First-principles data

When GaNbO4 (P2/c) is calculated with DFT-r2SCAN, the volume of the conventional unit cell (12 atoms) is 127.7 Å³. When AgAlTe2 (Amm2) is calculated with DFT-r2SCAN, the unit cell volume (Z = 8) is 997.0 Å³.